Computed values

compound  symmetry  system  measured  method  remark  result
BiMnRhO6  P42nm  -  -  HSE06  -  largest magnitude of the magnetisation integrated over one Mn-centred atomic sphere 2.73 μ_B
a-(TiO₂)₀.₉₃₆(Nb₂O₅)₀.₀₆₄  -  -  -  r²SCAN  a learned potential made the glass  DC dielectric constant 32.398
barium ferroniobate  Fm3̄m, no. 225  -  -  GW (G0W0 from r2SCAN)  -  computed bandgap energy 3.2 eV
wolframite-type gallium orthotantalate  -  (001) in-plane biaxial strain of +2.4%  -  r²SCAN  -  lowest zone-centre optic mode frequency (negative when imaginary) 108.5 cm^-1
tetragonal iron disilicide  -  -  FeSi2 (Cmce): linear thermal expansion coefficient 6.7 10⁻⁶/K (298 K)  r²SCAN  -  mean linear CTE at 300 K 12.8 10⁻⁶/K; fully quasi-harmonic thermal expansion coefficient at 300 K 15.0 10⁻⁶/K; thermal expansivity due to electrons 0.1 10⁻⁶/K; Grüneisen parameter γ at 300 K 2.51; thermal pressure slope αV·KT at 300 K 7.1 MPa/K; zero-point volume expansion 0.90 % of volume
Cu1 Rh2 Zr3  Cmmm, no. 65  -  -  r²SCAN  -  Zr–Cu nearest-neighbor distance 2.82 Å; Zr–Rh nearest-neighbor distance 2.82 Å
Ca1 F8 In2  C2/m, no. 12  -  -  HSE06  -  computed minimum direct band gap 6.91 eV; computed SOC-corrected band gap 6.90 eV
Br6 Pa1 Sr1  C2/c, no. 15  -  -  r2SCAN+rVV10  -  absolute value of the spin moment μS at the Pa site (SOC included) 0.89 μ_B; total spin magnetization with SOC 0.93 μB per formula unit
amorphous Zn80Si20 oxide  -  -  -  r2SCAN+rVV10  a learned potential made the glass  optical relative permittivity ε_opt 3.56; relative permittivity εr (static) 11.1
K2 Mn2 O15 Si4 Zn4  Imm2, no. 44  -  -  HSE06  -  largest magnitude of the magnetisation integrated over one Mn-centred atomic sphere 4.04 μ_B
dolomite calcium magnesium dicarbonate  R3̄, no. 148  -  density 2.85 g/cm³ (dolomite, specific gravity)  r²SCAN  -  crystallographic density Dx 2.88 g/cm^3; E_hull (compound itself excluded from the hull) -6 meV atom⁻¹; cohesive energy 5.93 eV per atom
Al2 Ni1 Rh1  P4/mmm, no. 123  -  -  r²SCAN  -  main component Vzz of the EFG tensor at Al -0.24 ×10²¹ V/m²; EFG asymmetry parameter η at the Al site 0.00; absolute value of eQV_zz/h at the aluminum nucleus 0.867 MHz; highest nuclear quadrupole resonance frequency of aluminum 0.260 MHz